Q: What does r²SCAN give for the (112) surface of Ba4SrGe3 in No. 140?
A: The NH3 adsorption energy ΔE_ads in the molecular state from r2SCAN is -0.65 eV.